compound & symmetry & case & method & remark & result \\
\hline
HfZrO4 & Pc & Al on Hf's site, an ordered alloy & HSE06 & the host may rearrange around Al_Hf(+1) & magnetic moment (q = +1) 2 μB \\
CuAu-I ordered In$_{0.5}$Ga$_{0.5}$As & #115 & H$_\text{i}$-C$_\text{As}$ pair, alloy in an ordered configuration & HSE06 & - & magnetic moment (q = 0) 0 μB \\